monoclinic Sc₂Se₂S (C2/m, monoclinic) was studied in DFT (r2SCAN), where its elastic constant (C11) equals 109 GPa, its elastic constant (C12) equals 28.5 GPa, its elastic constant (C13) equals 27.4 GPa, its elastic constant (C22) equals 113 GPa, its elastic constant (C23) equals 31.3 GPa and its elastic constant (C33) equals 99.1 GPa.

orthorhombic BaZn₂Al (Cmcm, orthorhombic) was studied in DFT (r2SCAN) (remark: elastically unstable), where its elastic constant (C11) equals 85.6 GPa, its elastic constant (C12) equals 13.8 GPa, its elastic constant (C13) equals 34.5 GPa, its elastic constant (C22) equals 68.9 GPa, its elastic constant (C23) equals 20.3 GPa and its elastic constant (C33) equals 83.6 GPa.